First-principles data

TiAg2O3 (C2/c) was studied in r²SCAN, where its mass density equals 6.48 g/cm3, its formation energy ΔEcp relative to the most competing phases equals 9 meV atom⁻¹ and its E_coh equals 4.89 eV/atom. Experimentally, InGaO3 (β-Ga2O3 type, C2/m) has a band gap of 3.3 eV (approximate). hexagonal InGaO3 (P63/mmc) was studied in HSE06, where its calculated smallest valence-to-conduction band separation at the same k-point equals 3.54 eV and its mass density equals 6.73 g/cm3. antiperovskite La3InN (Pm-3m) was studied in r2SCAN+rVV10, where its Vzz at the La nucleus equals -25.3 ×10²¹ V/m², its asymmetry parameter η of the La EFG tensor equals 0.00, its magnitude of the La quadrupole coupling constant equals 126 MHz, its max. NQR freq. (La) equals 27.0 MHz, its Vzz at the In nucleus equals 0.00 ×10²¹ V/m² and its Vzz at the N nucleus equals 0.00 ×10²¹ V/m². Within r²SCAN, Hf3GeC2 (P63/mmc) is found to have a rigidity modulus of 130 GPa and an elastic modulus (E) of 316 GPa. Within r²SCAN, Sn2ZnBeAs4 (I-4) is found to have a ⟨ħω_LO⟩ of 29 meV. ordered AgGa0.5Al1.5 (P21/m) was studied in r²SCAN, where its L* equals 88, its CIELAB a* (+ red, − green) equals -1, its CIELAB yellow-blue coordinate b* equals 0.00 and its colour coordinate C* (CIELAB) equals 1. Within r²SCAN, Al8Pd6Mg (R-3) is found to have a DOS(EF) of 0.24 per eV per atom. The neutral Al vacancy in Al2GeO5 (Pnnm) was studied in r²SCAN, where its total magnetic moment change ΔM upon vacancy formation equals 1 μB. A 2D slab of ZnPS3 (R-3) (1L) was studied in LDA, where its surface electron affinity (EA) equals 4.01 eV. double perovskite TaGaCa2O6 was studied in r²SCAN, where its root-mean-square displacement of calcium atoms along a at 298 K equals 0.080 Å, its rms displacement of Ca along the b axis at 298 K equals 0.081 Å, its r.m.s. amplitude of thermal vibration of Ca along the c-axis at T = 298 K equals 0.082 Å, its root-mean-square displacement of gallium atoms along a at 298 K equals 0.060 Å, its rms displacement of Ga along the b axis at 298 K equals 0.059 Å and its r.m.s. amplitude of thermal vibration of Ga along the c-axis at T = 298 K equals 0.058 Å. HgAg2GeSe2S2 (C2) was studied in HSE06, where its calculated smallest valence-to-conduction band separation at the same k-point equals 1.08 eV. Mobile electrons in Ba8As5F (I-4) was studied in r2SCAN + SOC, where its S at carrier concentration 1e+18 cm⁻³ and T = 600 K equals -522 μV K⁻¹, its S at carrier concentration 1e+19 cm⁻³ and T = 600 K equals -327 μV K⁻¹, its S at carrier concentration 1e+20 cm⁻³ and T = 600 K equals -155 μV K⁻¹ and its S at carrier concentration 1e+21 cm⁻³ and T = 600 K equals -59 μV K⁻¹. Within PBEsol, LiMgLaPd2 (F222) is found to have a mean atomic volume of 19.8 Å^3/atom. Within r2SCAN+rVV10, FrBr4 (P21/c) is found to have a calculated bandgap of 2.35 eV. Within PBEsol+DMFT, the neutral Ru vacancy (site 1 of 2) in Ru2Ca2O7 (Imma) (periodic cell with 44 atoms) is found to have a maximum long-time d-shell magnetic moment in the paramagnetic phase of 2.194 μB and a highest instantaneous on-site magnetic moment of the d electrons of 2.565 μB. Sn hopping between interstitial positions in wurtzite AlN (charge state 0) was studied in r²SCAN (remark: r2SCAN's barrier changed by +0.33 eV from the smaller supercell to the larger, so it may not be converged in the cell's size; this method missed its lab check), where its energy barrier for diffusion within the (0 0 1) plane equals 1.25 eV.